Simulation summary

| Formula | Space group | System | Functional | Remark | Sommerfeld coefficient γ [mJ/(mol K²)] | measured |
|---|---|---|---|---|---|---|
| Pd2BiSbAs2 | P21 | - | PBEsol+DMFT | - | 4.824 | - |
| intermetallic CrIr3 | Pm-3m | - | PBEsol+DMFT | - | 17.412 | - |
| scandium nickel borocarbide (ScNi2B2C) | I4/mmm | - | PBEsol+DMFT | - | 9.990 | - |
| TiNb2CN2 | P-3m1 | - | PBEsol+DMFT | - | 6.630 | - |
| Co7Ge (cobalt germanide) | Fm-3m | - | PBEsol+DMFT | - | 96.40 | - |
| HfZrTi2Se2Te6 | Pm | - | PBEsol+DMFT | - | 9.60 | - |
| V3Se (vanadium selenide) | Pm-3n | - | PBEsol+DMFT | - | 7.252 | - |
| Co4Ni4AsP3 | I4mm | - | PBEsol+DMFT | - | 9.59 | - |
| CaFe2C2 | Fddd | - | PBEsol+DMFT | - | 4.825 | - |
| Fe5Ir4 | I4/mmm | - | PBEsol+DMFT | not the ground state | 63.774 | - |
| intermetallic Nb3Os | P4/mmm | - | PBEsol+DMFT | - | 4.924 | - |
| TaNi2S3 | P21/m | - | PBEsol+DMFT | - | 11.046 | - |
| CuSnS3 (copper tin sulfide) | P21/m | - | PBEsol+DMFT | - | 3.955 | - |
| Sc2ZrTaNi8Ga4 | Imm2 | - | PBEsol+DMFT | - | 31.36 | - |
| intermetallic Sc3MoRu2 | P4/mmm | - | PBEsol+DMFT | - | 14.976 | - |
| Hf2RuSi2 (hafnium ruthenium silicide) | Immm | - | PBEsol+DMFT | - | 5.630 | - |
| intermetallic Y2IrNi3 | R-3m | - | PBEsol+DMFT | - | 21.462 | - |
| Ca2Rh3As (calcium rhodium arsenide) | R-3m | - | PBEsol+DMFT | - | 8.166 | - |
| intermetallic HfV2Ga4 | I4/mmm | - | PBEsol+DMFT | - | 6.622 | - |
| (110)-oriented intermetallic Hf4MoPd surface | P4/mmm | 9.4 Å film | PBEsol+DMFT | - | 18.078 | - |
| intermetallic TiW2Al6 | C222 | - | PBEsol+DMFT | - | 19.017 | - |
| CoCuInSb (cobalt copper indium antimonide) | Pmn21 | - | PBEsol+DMFT | - | 6.716 | - |
| intermetallic CoNi5 | P-62m | -2% biaxial strain in the (0001) plane | PBEsol+DMFT | - | 131.04 | - |
| intermetallic Sc4AgNi2Zn | R-3m | - | PBEsol+DMFT | - | 15.928 | - |
| BaPd2Si | Pmmn | - | PBEsol+DMFT | - | 3.608 | - |
| RuCo2Ni2Al5 | R3m | - | PBEsol+DMFT | - | 32.61 | - |
| LaNiGe3 (lanthanum nickel germanide) | I4mm | (100)-oriented surface, 4.4 Å film | PBEsol+DMFT | - | 5.590 | - |
| WNiIrCo | Ama2 | - | PBEsol+DMFT | - | 10.292 | - |
| CdSr2RhO5 (cadmium strontium rhodium oxide) | Immm | -1.5% biaxial strain in the (001) plane | PBEsol+DMFT | - | 5.256 | - |
| HfZr2TiN4 (hafnium zirconium titanium nitride) | Pmm2 | - | PBEsol+DMFT | - | 7.640 | - |
| niobium disulfide (NbS2) | P42/mnm | - | PBEsol+DMFT | - | 4.776 | NbS2 (2H, P63/mmc): Sommerfeld coefficient 18 mJ/(mol K²) (approximate value) |
| intermetallic Hf3Ni2Ga | P4/mmm | - | PBEsol+DMFT | - | 11.730 | - |